Computed values

triclinic C9H10ClF2NPd [P-1, #2] | r2SCAN+rVV10 | hull distance 256 meV per atom | energy of cohesion 4.64 eV/atom | density 2.18 g/cm³
monoclinic FeBr2·4H2O [P21/c, #14] | r2SCAN+U+rVV10 | Curie-Weiss temperature θCW -2.5 K